crystal & space group & functional & highest NQR transition frequency for Sb [MHz] \\
\hline
Rh$_{4}$BaSb$_{12}$ & Im$\bar{3}$, #204 & r²SCAN+rVV10 & 49.9 \\